hexagonal Ni₃ZrSi₂ (#191) was studied in r2SCAN (remark: doubtful), where its energy of formation equals -0.69 eV/atom.
Within r2SCAN, monoclinic PtNb₃Ta₆ (#11) is found to have an energy of formation of -0.17 eV/atom.